Calculated properties

- Bi4TeSe5 (space group Cm): HSE06+D3(BJ) cell volume V 562.9 Å³, number of formula units Z 2
- AlGaMgTe$_{4}$ (space group I$\bar{4}$): r2SCAN unit-cell volume (Z = 2) 460.2 Å³
- BiSbAsPO8 (space group Pm): LDA unit cell volume (12 atoms) 162.7 Å³, volume per atom 13.56 Å³
- Ti2NiCu (space group P4/mmm): PBE conventional cell volume (Z = 1) 55.94 Å³
- Mg$_{2}$S$_{3}$Se$_{2}$Zn$_{3}$ (space group R3m): PBEsol cell volume V (hexagonal axes) 654.1 Å³, number of formula units Z 3
- Si$_{11}$Sn (space group C222): PET-MAD-S 1.6 (machine-learned potential) volume of the unit cell 393.6 Å³, number of formula units Z 2
- NpRb$_{2}$Se$_{6}$Y$_{2}$ (space group C2/m): r2SCAN+rVV10 unit cell volume 719.0 Å³, number of atoms in the cell 22
- K5Ag3F12 (space group P-1): r2SCAN volume of the unit cell (Z = 1) 337.2 Å³